At the G0W0+BSE level, KZnInCl6 in #149 shows an E_B of the lowest-lying direct exciton of 1.258 eV, an energy of the lowest optically active exciton of 5.553 eV and a n_BSE(589 nm) of 1.778. At the HSE06+BSE level, Li2ScBS4 in #82 (on the lattice of Li2AlBS4) shows an E_B of the lowest-lying direct exciton of 0.574 eV, an energy of the lowest optically active exciton of 3.198 eV and a n_BSE(589 nm) of 2.508.